Computed values

Crystal, Space group, Case, Method, Remark, Result, measured
KBeInF6, P21/m, -, DFT-r2SCAN, -, mean net atomic charge of K from Bader analysis 0.91 e; mean net atomic charge of Be from Bader analysis 1.78 e; mean net atomic charge of In from Bader analysis 2.25 e; mean net atomic charge of F from Bader analysis -0.82 e, -
Ba2MnS3, Pnma, T = 300 K, r2SCAN+rVV10, -, "a-axis lattice thermal conductivity of a single 100 nm grain 1.5 W/m-K; grain-interior phonon thermal conductivity parallel to b at 100 nm grain size 2.4 W/m-K; single-grain lattice thermal conductivity κ_l (c axis, 100 nm grain) 1.1 W/m-K", -
La3In2, I4/mmm, -, DFT-r2SCAN, doubtful: it relaxed to a cell whose proportions differ from the given one's by over 8%, frequency of the lowest Γ-point optical mode (negative values denote imaginary frequencies) 32.62 cm^-1, -
C17H13ClCuN4O4, P-1, -, r2SCAN+rVV10, -, enthalpy of formation -0.16 eV/atom, -
V2MoTe6, C2/m, "under uniaxial strain of -2.25% in the [010] direction, other dimensions fixed", r2SCAN+D3(BJ), without LO-TO splitting, top zone-centre optical mode 328 cm^-1, -
Ca2Ag2Si, Immm, -, DFT-r2SCAN, -, reflectance at a wavelength of 450 nm 55 %; reflectance at a wavelength of 550 nm 60 %; reflectance at a wavelength of 633 nm 62 %; reflectance at a wavelength of 650 nm 61 %, -
Sc3MgRu2, P4/mmm, -, DFT-r2SCAN, -, Sc 3d projected DOS at the Fermi level (states/eV per Sc atom) 0.57; Ru 4d projected DOS at the Fermi level (states/eV per Ru atom) 0.27, -
RbVO2(SO4), P212121, -, DFT-r2SCAN, -, Rb 4p PDOS per atom integrated over occupied states 6.0; mean energy of the filled rubidium 4p states measured from the valence band edge -7.88 eV; V 3d PDOS per atom integrated over occupied states 2.9; mean energy of the filled vanadium 3d states measured from the valence band edge -3.18 eV; S 3p PDOS per atom integrated over occupied states 1.2; mean energy of the filled sulfur 3p states measured from the valence band edge -5.91 eV, -
MnAu2Zn, Fm-3m, -, DFT-r2SCAN, -, magnetic moment 1.07 μB/atom, "MnAu2Zn (B2, Pm-3m): saturation moment per atom 1.15 μB"
Hf3Ti, P-6m2, -, DFT-r2SCAN, -, B_0 105 GPa, -
TlNiP3O9, R3, -, r2SCAN+U, -, energy above hull (E_hull) 0.0 meV atom⁻¹; mass density 3.88 g/cm^3; ΔH_f (incl. SOC) -2.162 eV/atom, -
AgZn3InS5, P1, "H in an interstitial position, in the growth limit that most favours this defect", r2SCAN with HSE06 band edges, -, midgap formation energy 1.20 eV, -
MgScGaO4, Imma, Li-on-Mg substitution, r2SCAN with HSE06 band edges, further charges may be stable, full width at half maximum of the emission band at room temperature for electron capture at charge 0 0.69 eV, -
AgGa5Se4S4, P-42m, T = 300 K, DFT-r2SCAN, -, median group velocity v_g of the heat carriers in the most thermally resistive direction 1.3 km s⁻¹; median τ of heat-carrying phonons along the direction of lowest κ 67 ps, -
ScTiRu6B, P4/nmm, -, DFT-PBEsol, -, D(E) averaged from about 0.4 eV below to about 0.4 eV above E_F 1.175 states/eV per atom; relative energy E_rel (reference: F-43m ordering) -16.19 meV atom⁻¹, -
Ni2TaAl, P63/mmc, -, DFT-r2SCAN, -, Ta quadrupolar coupling magnitude 2075 MHz; highest Ta NQR frequency 445 MHz; EFG tensor eigenvalue V_zz for Al 4.21 ×10²¹ V/m²; Al quadrupolar asymmetry parameter η_Q 0.00; Al quadrupolar coupling magnitude 14.9 MHz; highest Al NQR frequency 4.48 MHz, -
BaIrSiO6, P312, under uniaxial strain of -1% in the [11-20] direction, DFT-PBEsol, doubtful, average volume per atom 13.7 Å3/atom, -
monoclinic InTaO4, -, Mg-on-In substitution, DD-RSH-CAM, further charges may be stable, acceptor ionization energy (0/-1) 1.90 eV; (0/-1) acceptor level below the conduction band 4.60 eV, -
SbAl3P4, P3m1, -, DFT-HSE06, -, enthalpy of formation -0.36 eV/atom, -
Hf2ON2, P1, -, DFT-r2SCAN, -, energy above hull (E_hull) 0.0 meV atom⁻¹; atomization energy per atom 7.50 eV/atom; mass density 10.49 g/cm^3; ΔH_f (incl. SOC) -2.465 eV/atom, -
RbAu2Ga, Pmna, (101) facet, DFT-r2SCAN, -, surface energy γ 0.34 J/m², -
Rb2HgO2, I4/mmm, -, DFT-r2SCAN, -, mean net atomic charge of Rb from Bader analysis 0.83 e; mean net atomic charge of Hg from Bader analysis 0.65 e; mean net atomic charge of O from Bader analysis -1.16 e, -
Sc2TeSe2, Immm, -, HSE06+D3, -, theoretical band gap E_g 1.08 eV, -
Ag2ScInS4, I-4, -, DFT-r2SCAN, -, highest linear electro-optical (Pockels) coefficient 6.81 pm/V; (n³r)_max 100 pm/V; highest n³r normalized by the relative permittivity in the field direction 11.0 pm/V, -